DFT results

Crystal, Method, Remark, Result
Fm-3m TiC(100) on Im-3m Fe(100), r2SCAN+rVV10, -, work of interfacial separation 3.16 J m⁻²; closest atomic contact across the interface 1.99 angstrom; contact potential difference (CPD) 0.868 eV
cubic GaP (110)/tetragonal BaHBr (001) interface, r2SCAN+rVV10, -, work of interfacial separation 0.198 J m⁻²; closest atomic contact across the interface 2.97 angstrom; interfacial dipole -0.0650 eV
"cubic SrN2O6 (110)/cubic AlAs (110) interface, lattice match 2", r2SCAN+rVV10, -, work of interfacial separation 0.517 J m⁻²; closest atomic contact across the interface 1.92 angstrom; interfacial dipole -1.31 eV
P-4m2 AlInAs2(001) [zincblende (100)] on Fm-3m LiCl(100), r2SCAN+rVV10, -, work of interfacial separation 0.26 J m⁻²; closest atomic contact across the interface 3.00 angstrom; interfacial dipole 0.56 eV
Fm-3m Cu(110) on P-62m NaO(10-10), r2SCAN+rVV10, this method failed a lab check: work of separation, work of interfacial separation 1.59 J m⁻²
cubic SrS (100)/cubic SrZrO3 (100) interface, r2SCAN+rVV10, -, work of interfacial separation 1.67 J m⁻²; closest atomic contact across the interface 2.62 angstrom; interfacial dipole 0.857 eV
I41/amd TiO2(112) on Cmce Bi2TeO6(010), r2SCAN+rVV10, -, work of interfacial separation 1.42 J m⁻²; closest atomic contact across the interface 1.97 angstrom; interfacial dipole 0.288 eV
cubic YN (100)/cubic CaO (100) interface, r2SCAN+rVV10, -, work of interfacial separation 2.12 J m⁻²; closest atomic contact across the interface 2.43 angstrom; interfacial dipole 1.10 eV
Ru(0001) on MgO(110) (rock salt structure), r2SCAN+rVV10, this method failed a lab check: a work of adhesion's change between two substrates, work of separation (WoS) 2.26 J m⁻²; Wad (capped at 2γ_metal) 2.26 J m⁻²; contact angle 108 deg
cubic Pb (100)/hexagonal WN (0001) interface, r2SCAN+rVV10, -, work of interfacial separation 2.88 J m⁻²; closest atomic contact across the interface 2.87 angstrom; contact potential difference (CPD) -1.49 eV
Pm-3m BaNbO3(100) on Pm-3m SrHg(110), r2SCAN+rVV10, -, work of interfacial separation 1.65 J m⁻²; closest atomic contact across the interface 2.60 angstrom; contact potential difference (CPD) -0.549 eV
"R-3m RbLaSe2(10-11) on P-3m1 SrMg2As2(10-11), fit 2", r2SCAN+rVV10, -, work of interfacial separation 0.664 J m⁻²; closest atomic contact across the interface 2.53 angstrom; interfacial dipole -0.311 eV
cubic Al (111)/orthorhombic Gd3GaO6 (110) interface, r2SCAN+rVV10, this method failed a lab check: work of separation, work of interfacial separation 1.07 J m⁻²
tetragonal TiAl (001)/orthorhombic Cu2MgSiSe4 (110) interface, r2SCAN+rVV10, this method failed a lab check: work of separation, work of interfacial separation 2.85 J m⁻²
cubic Fe3Si (111)/rhombohedral NiCl2 (0001) interface, r2SCAN+rVV10, this method failed a lab check: work of separation, work of interfacial separation 0.876 J m⁻²
orthorhombic SiS2 (010)/tetragonal NaMgAs (001) interface, r2SCAN+rVV10, -, work of interfacial separation 0.190 J m⁻²; closest atomic contact across the interface 2.86 angstrom; interfacial dipole 0.326 eV
cubic BeTe (110)/rhombohedral GeTe (11-20) interface, r2SCAN+rVV10, -, work of interfacial separation 0.207 J m⁻²; closest atomic contact across the interface 2.51 angstrom; interfacial dipole 0.0969 eV
orthorhombic TaNi3 (001)/tetragonal ThOTe (001) interface, r2SCAN+rVV10, this method failed a lab check: work of separation, work of interfacial separation 1.44 J m⁻²
"I-42d ZnSnP2(100) on Fd-3m Ge(100), fit 2", r2SCAN+rVV10, -, work of separation (WoS) 1.35 J m⁻²; minimum atom–atom separation across the interface 2.38 angstrom; interfacial dipole 0.21 eV
cubic LiCl (100)/tetragonal CuBS2 (101) interface, r2SCAN+rVV10, -, work of interfacial separation 0.35 J m⁻²; closest atomic contact across the interface 2.37 angstrom; interfacial dipole -1.43 eV
hexagonal Zr2InN (0001)/tetragonal CaHBr (001) interface, r2SCAN+rVV10, this method failed a lab check: work of separation, work of interfacial separation 0.65 J m⁻²
hexagonal BN (0001)/rhombohedral Y6WO12 (10-11) interface, r2SCAN+rVV10, -, work of interfacial separation 0.76 J m⁻²; closest atomic contact across the interface 1.52 angstrom; interfacial dipole 0.85 eV
orthorhombic Si2N2O (110)/rhombohedral LaAlO3 (0001) interface, r2SCAN+rVV10, -, work of interfacial separation 2.12 J m⁻²; closest atomic contact across the interface 1.68 angstrom; interfacial dipole 2.80 eV
orthorhombic Cr3C (010)/SiC (110) (F-43m) interface, r2SCAN+rVV10, this method failed a lab check: work of separation, work of interfacial separation 5.27 J m⁻²